crystal & space group & theory & remark & result \\
\hline
ScSn$_{3}$ & No. 63 & DFT-r2SCAN & - & magnetic moment per formula unit 0.00 μB \\
CeIn3 & Pm-3m & LAK & in its own antiferromagnetic order & net moment per formula unit 0.00 μB \\
B$_{2}$Cd$_{2}$O$_{5}$ & No. 34 & DFT-r2SCAN & - & magnetic moment 0.00 μB/formula unit \\
FeNi$_{2}$Pd & No. 25 & DFT-PBEsol & another spin order may be lower & magnetic moment 4.61 μB per formula unit \\
Co$_{3}$Fe$_{3}$Ge$_{2}$ & No. 115 & DFT-r2SCAN & - & magnetic moment per formula unit 11.23 μB \\
Er$_{5}$GeS$_{5}$ & No. 12 & DFT-r2SCAN & 4f moments left out & total spin moment per formula unit 0.00 μB \\
C$_{2}$Mn$_{4}$Mo & No. 63 & DFT-r2SCAN & - & magnetic moment 0.00 μB/formula unit \\
LiCo8O16 & P-1 & r2SCAN+U+rVV10 & the magnetic order is undecided & net magnetic moment 1.0 μB/formula unit \\
GaK$_{2}$Te$_{4}$Tl & No. 121 & DFT-PBEsol & - & net magnetic moment 0.00 μB per formula unit \\
rock-salt CrN & Fm-3m & DFT-PBEsol & not the ground state & total magnetic moment per formula unit 1.48 μB \\
FeLaSi & No. 129 & DFT-r2SCAN & - & net magnetic moment per f.u. 0.00 μ_B \\
CrFePt6 & P4/mmm & DFT-r2SCAN & other calculations of this phase find no net moment & net magnetic moment per f.u. 8.48 μ_B \\
NaCaCoF6 & C2/c & DFT-r2SCAN & another spin order may be lower & net magnetic moment per f.u. 4.00 μ_B \\
O$_{3}$U & No. 194 & r2SCAN+D4 & - & total spin moment 0.00 μB/formula unit \\
NiMnCr2O6 & R3 & r2SCAN+U & - & net magnetic moment 7.0 μB per formula unit \\
BSc$_{4}$ & No. 166 & DFT-r2SCAN & the magnetic order is undecided & net moment per formula unit 2.0 μB \\
NiPt & No. 166 & DFT (LDA) & - & magnetic moment 0.91 μB per formula unit \\
As$_{2}$Mn$_{2}$Sr & No. 164 & DFT-PBE & not the ground state & net moment per formula unit 6.89 μB \\
GdIn$_{3}$Pd$_{2}$ & No. 191 & MGGAC & another spin order may be lower & total magnetic moment 7.40 μB per formula unit \\
BCo$_{6}$Ir$_{2}$ & No. 84 & DFT-r2SCAN & - & net magnetic moment 12.6 μB/formula unit \\
CaNi4In & F-43m & DFT-r2SCAN & - & total magnetic moment 0.63 μB/formula unit \\
BiPd$_{5}$RbS$_{2}$ & No. 123 & r2SCAN+rVV10 & - & net magnetic moment 0.00 μB per formula unit \\
La6OsInGe & Immm & DFT-r2SCAN & - & net magnetic moment 0.00 μB per formula unit \\
GdH$_{6}$Li$_{3}$ & No. 148 & r2SCAN+rVV10 & the magnetic order is undecided & total spin moment 7.0 μB/formula unit \\